Simulation summary

Calculations on LiMn3Co3P4 [P-6m2, No. 187] with DFT-LDA (remark: the magnetic order is undecided) yield a total spin moment of 0.62 μB per formula unit.
Calculations on MnP-type PtGe [Pnma, No. 62] with r2SCAN meta-GGA yield a total spin moment of 0.00 μB per formula unit.
Calculations on Fe3CoMnNi [P4mm] with WC (remark: doubtful; another spin order may be lower) yield a total spin moment of 5.31 μB per formula unit.
With r2SCAN meta-GGA, we obtain for HfRh6Zn5 [Cmmm, No. 65] a total spin moment of 0.00 μB per formula unit.
Calculations on Pt2AgCd [I4/mmm, No. 139] with r2SCAN meta-GGA yield a total spin moment of 0.00 μB per formula unit.
With r2SCAN meta-GGA, we obtain for ReB2-type RuB2 a total spin moment of 0.00 μB per formula unit.
With r2SCAN meta-GGA, we obtain for BaIr2Al9 [P6/mmm] a total spin moment of 0.00 μB per formula unit.
Calculations on NaTh7 [Fm-3m, No. 225] with r2SCAN+rVV10 yield a total spin moment of 0.00 μB per formula unit.
With B3LYP, we obtain for α′-NaV2O5 (remark: in its own antiferromagnetic order) a total spin moment of 0.00 μB per formula unit.
Calculations on Cs3PO4 [P213, No. 198] with r2SCAN meta-GGA yield a total spin moment of 0.00 μB per formula unit.
With GGA-PBE, we obtain for Mn3CoN [P-4m2, No. 115] a total spin moment of 0.00 μB per formula unit.
Calculations on K2CdCrCl6 [P21/c] with r2SCAN+U+rVV10 yield a total spin moment of 4.0 μB per formula unit.
With r2SCAN+D4, we obtain for AsI3 [P-1] a total spin moment of 0.00 μB per formula unit.
Calculations on PbMn2F6 [P-31m, No. 162] with LMBJ (remark: other calculations of this phase find no net moment) yield a total spin moment of 10.00 μB per formula unit.
Calculations on MgMnTeSe [Pmm2] with CAM-B3LYP (remark: another spin order may be lower) yield a total spin moment of 5.0 μB per formula unit.
Calculations on NiIn2Sb3 [Amm2, No. 38] with r2SCAN+rVV10 yield a total spin moment of 0.00 μB per formula unit.
With r2SCAN+rVV10, we obtain for La4Mg2P3S2 [P-3m1, No. 164] a total spin moment of 0.00 μB per formula unit.
With r2SCAN meta-GGA, we obtain for HfNbSi2N5 [R3m, No. 160] a total spin moment of 0.00 μB per formula unit.
Calculations on Pd5Ni [P4/mmm] with DFT-LDA yield a total spin moment of 1.99 μB per formula unit.
Calculations on Na3EuI6 [C2, No. 5] with r2SCAN+rVV10 yield a total spin moment of 0.00 μB per formula unit.
Calculations on DyAl [Pm-3m] with r2SCAN meta-GGA (remark: other calculations of this phase find no net moment) yield a total spin moment of 4.84 μB per formula unit.
With GGA-PBE, we obtain for Ba2NdBiO6 [P21/c, No. 14] (remark: 4f moments left out) a total spin moment of 0.00 μB per formula unit.
With r2SCAN meta-GGA, we obtain for DyCoGa5 [P4/mmm, No. 123] (remark: 4f moments left out) a total spin moment of 0.00 μB per formula unit.
Calculations on Nb4Co5Ir3 [P2/m, No. 10] with GGA-PBEsol (remark: doubtful; another spin order may be lower) yield a total spin moment of 1.26 μB per formula unit.